DFT results

At the DFT (r2SCAN) level, the 189Os Mössbauer spectrum of RaMnOsO6 in C2 shows an Os isomer shift relative to a ¹⁸⁹Ir source of -0.97 mm/s.